Simulation summary

Task: estimate the r2SCAN meta-GGA result for orthorhombic In₃IrLaMg (space group Pmma, orthorhombic).
Answer: product of resistivity and electron mean free path along the least favourable axis 22.9 ×10⁻¹⁶ Ω m²

Q: What does r2SCAN meta-GGA give for monoclinic Ca₈Mg₂Ni (space group C2/m, monoclinic)?
A: The product of resistivity and electron mean free path along the least favourable axis is 23.4 ×10⁻¹⁶ Ω m² and the current spin polarisation P is 2 %.